Simulation summary

Formula	Space group	System	Functional	Remark	Result
P (phosphorus)	No. 10	-	r2SCAN+rVV10	-	C46 3.1 GPa
CuMg14FeO16	No. 47	-	r2SCAN+U	-	logarithmic derivative of the magnetic moment with respect to volume 0.35; hydrostatic bulk modulus 167 GPa
CaAlO(BO3)	No. 37	Li dopant on a Ca site	r2SCAN with HSE06 band edges	further charges may be stable	300 K emission peak width (FWHM) for capture of a CBM electron by the 0 charge state 0.89 eV
CuGeO3 (copper germanate)	No. 12	-	r2SCAN+rVV10	-	nearest-neighbour Ge–O distance 1.76 Å; nearest-neighbour Cu–O distance 1.94 Å